compound & space group & functional & result \\
\hline
monoclinic MnPd$_{2}$F$_{6}$ & #14 & r2SCAN+U & conventional cell volume 247.3 Å³; number of atoms in the cell 18 \\
cubic Mg$_{3}$Sb$_{2}$P$_{4}$ & #215 & GGA-PBEsol & volume of the conventional unit cell 227.8 Å³; number of atoms in the cell 9 \\